DFT results

DFT-HSE06 predicts that the (100) monoclinic Y4BaSi5O17 surface (space group P21/m) (outermost layer 2 O, subsurface Y2O7, from the bulk band edges) has a surface electron affinity (EA) of 0.98 eV.
r²SCAN with HSE06 band edges gives a vanadium-site vacancy in orthorhombic LiVO5Te (space group P212121) a PL band width W(300 K) for electron capture by the -2 state of 0.72 eV.
DFT-r2SCAN gives Na2Np2O7 (space group P21/c) a formation enthalpy of -2.84 eV per atom. Experimentally, Na2Np2O7 (phase not stated) has a formation enthalpy of -2894 kJ/mol, or -2.7268 eV/atom (298.15 K).
DFT-r2SCAN predicts that B 1s core electrons in wurtzite boron phosphide (reference: ZrB2, in space group 191) has an electron binding energy with the valence band edge Ev taken as zero of 188.08 eV, a core-electron binding energy shift (ΔCEBE) of 0.18 eV, an initial-state contribution to the core-level shift of -0.21 eV and a screening contribution to ΔEB of 0.38 eV.
DFT-r2SCAN predicts that Ti2PdCu (space group I4/mmm) has a bare plasma frequency ωpl of 5.12 eV, a Fermi-surface rms average of vF of 4.49 ×10⁵ m/s, a λ × ρ0 of 8.70 ×10⁻¹⁶ Ω m², an ωp,min of 5.07 eV, a Drude plasma energy (maximum over directions) of 5.23 eV and a resistivity × MFP along the best axis of 8.61 ×10⁻¹⁶ Ω m².
DFT-HSE06 predicts that triclinic Fe10O11F9 (space group P1) has a largest sphere-integrated Fe moment magnitude of 3.94 μ_B and a largest sphere-integrated O moment magnitude of 0.12 μ_B.
DFT (LDA) predicts that rhombohedral CuSnBiTe (copper tin bismuth telluride) (space group R3m) has a min. optical phonon freq. at Γ (imag. as negative) of 25.47 cm-1.
r²SCAN shifted to the HSE06 gap gives CmO(OH) (space group P21/m) a lowest photon energy with direct absorption coefficient α_dir ≥ 1 μm⁻¹ of 4.74 eV, a calculated energy difference ΔE (absorption onset minus band gap) of 0.27 eV, a lowest photon energy with direct absorption coefficient α_dir ≥ 10 μm⁻¹ of 5.36 eV, an α at 589 nm (direct transitions only) of 0.00 per μm and a photovoltaic efficiency limit of a 0.5 μm film from direct optical transitions of 0.0 %.
DFT-r2SCAN gives AgTeO3 (space group P21/m) a strongest infrared line wavenumber of 608 cm-1, an intensity of the strongest IR band of 454 km/mol, a ΣI_IR of 3804 km/mol and a highest LO frequency of the IR-active modes of 765 cm-1.
r²SCAN+rVV10 gives triclinic C11H8CdClN3S (space group P-1) a hole eff. mass (3° from a) of 2.9 mₑ, an effective mass of holes in a direction inclined at 21° to [01−1] of 8.1 mₑ and a hole effective mass at 15° from the c* axis of 26 mₑ.
DFT-r2SCAN predicts that Ti4AlCO2 (space group P63/mmc) has a stiffness matrix element C11 of 351 GPa, a stiffness matrix element C12 of 113 GPa, a stiffness matrix element C13 of 118 GPa, a stiffness matrix element C33 of 337 GPa and a stiffness matrix element C44 of 135 GPa.
DFT-r2SCAN predicts that hexagonal Hf2Cr3Si (hafnium chromium silicide) (space group P63/mmc) has a mean atoms-in-molecules (AIM) basin volume for Hf of 14.4 Å³, a mean atoms-in-molecules (AIM) basin volume for Cr of 14.3 Å³ and a mean atoms-in-molecules (AIM) basin volume for Si of 18.4 Å³.
DFT-r2SCAN gives rhombohedral MgIr3S6O24 (space group R3) an E_coh with spin-orbit coupling of 4.44 eV per atom.
DFT-r2SCAN gives orthorhombic SrSbO2Te (space group Cmcm) a n(Sb 5s) per atom summed over filled states of 1.5, a centre of gravity of the occupied Sb 5s states with respect to the top of the valence band of -6.96 eV, a n(Sb 5p) per atom summed over filled states of 1.6, a centre of gravity of the occupied Sb 5p states with respect to the top of the valence band of -4.21 eV, a n(O 2p) per atom summed over filled states of 5.1 and a centre of gravity of the occupied O 2p states with respect to the top of the valence band of -3.81 eV.
r²SCAN with HSE06's shift predicts that a-Si-Al-O (cation ratio Si:Al = 53:47) (remark: a learned potential made the glass) has a calculated Tauc bandgap Eg of 6.270 eV and an index of refraction (n) for 633 nm light of 1.538.
r²SCAN with HSE06 band edges gives substitutional F on the O site in NZP-type BaZr4P6O24 (Wyckoff position 18f (0.07, 0.22, 0.7)) a 0–0 transition energy for hole capture starting from charge state -1 of 3.76 eV, a relaxation energy E_rel (hole capture, initial charge -1) of 1.73 eV, an average phonon energy for hole capture in charge state -1 of 85 meV, a Huang–Rhys factor S (lower bound, hole capture, q = -1) of 20.4, a classical barrier ΔEb for non-radiative hole capture in the -1 charge state of 0.60 eV and a free-to-bound emission peak (radiative hole capture, initial q = -1) of 2.04 eV.
DFT-r2SCAN gives alpha-bismuth tantalate a me* of 1.17 mₑ.
DFT-r2SCAN predicts that rhombohedral Ba-Rh-Pd-Au compound Ba6Rh2PdAu (space group R3) has a Fermi-level density of states g(EF) in the presence of SOC of 0.67 per eV per atom.
r²SCAN+D3(BJ)-ATM gives monoclinic Cu2SiS3 (space group Cc) ((001)-plane biaxial strain: +1.5%) a directionally averaged hole effective mass (harmonic mean) of 0.810 mₑ, an energy relative to the unstrained structure of 4.305 meV/atom and an average in-plane stress (tensile positive) of 2.635 GPa.
DFT-r2SCAN predicts that orthorhombic potassium trisulfide (space group Cmc21) has a refractive index for polarisation parallel to the a-axis of 2.167, an index of refraction for b-polarized light of 1.768 and a nc of 1.942.
DFT-r2SCAN predicts that orthorhombic Hf-Pd compound Hf3Pd (space group Cmcm) has a 5d-projected local density of states at the Fermi level per eV per hafnium atom of 0.94 and a 4d-projected local density of states at the Fermi level per eV per palladium atom of 0.16.
r²SCAN's bands fitted to HSE06's (with spin-orbit coupling) gives Mg7Sn2Sb2 (space group Fd-3m) (temperature: 300, bands: hse06, carriers: electrons, doping: 19) an energy gap Eg of the band structure used, at the HSE06+SOC level of 0.39 eV.
r²SCAN+rVV10 gives triclinic MoNOF7 (space group P-1) a shear modulus of 11 GPa and a tensile modulus of 28 GPa.
r²SCAN+rVV10 predicts that orthorhombic Ba2CeS4 (barium cerium sulfide) (space group Pbam) has a principal EFG component Vzz at the Ba site of -7.46 ×10²¹ V/m², an EFG asymmetry (Ba) of 0.49, an absolute value of eQV_zz/h at the barium nucleus of 42.6 MHz, a highest Ba NQR frequency of 22.1 MHz, a principal EFG component Vzz at the Ce site of 13.0 ×10²¹ V/m² and an EFG asymmetry (Ce) of 0.69.
r²SCAN+rVV10 predicts that triclinic C12H21ClN2O (space group P-1) has a principal EFG component Vzz at the O site of -12.8 ×10²¹ V/m², an EFG asymmetry (O) of 0.88, an absolute value of eQV_zz/h at the oxygen nucleus of 7.91 MHz, a highest O NQR frequency of 2.13 MHz, a principal EFG component Vzz at the Cl site of 3.55 ×10²¹ V/m² and an EFG asymmetry (Cl) of 0.79.
DFT-r2SCAN predicts that cubic Sc-Cu-Al compound Sc2Cu6Al5 (space group Pm-3) has a stiffness matrix element C11 of 225 GPa, a stiffness matrix element C12 of 73.2 GPa and a stiffness matrix element C44 of 90.0 GPa.
DFT-r2SCAN predicts that tetragonal Sr-Zn-In-Al compound Sr2Zn4In3Al (space group P-4m2) has an unscreened intraband plasma energy of 5.74 eV, a lowest of the three principal unscreened plasma energies of 5.54 eV, a first (lowest) plasmon energy of 11.39 eV, a LSPR quality factor −ε′/ε″ (λ = 633 nm) of 0.15, an αs (opaque sample) of 37 % and a visible light transmittance of a 10 nm film of 24 %.
r²SCAN+rVV10 gives a-Si0.61Ca0.2La0.19O1.705 (remark: a learned potential made the glass) a κ_min (Cahill-Pohl, 300 K) of 0.92 W/(m·K), a high-temperature amorphous limit of thermal conductivity (Cahill–Pohl) of 1.0 W/(m·K), a compressional wave velocity of 5.15 km/s and a transverse speed of sound of 2.78 km/s.
DFT-r2SCAN predicts that 99Ru Mössbauer spectroscopy of Heusler AlHfRu2 has a δ(Ru) relative to metallic Ru of -0.32 mm/s and a Ru quadrupole coupling constant of 0.00 mm/s.
r²SCAN+U gives the (100) dittmarite-type KNiPO4·H2O surface (outermost layer O, subsurface H, from the bulk band edges) a surface ionization potential (IP) of 6.37 eV.
MS2 predicts that trigonal Al5GaP5Sb (space group P3m1) has a calculated bandgap energy of 0.28 eV.
r²SCAN+rVV10 with HSE06 band edges gives Ta on W's site in 2H-WTe2 (space group P63/mmc) (in the growth that favours it most) a midgap formation energy of -0.09 eV.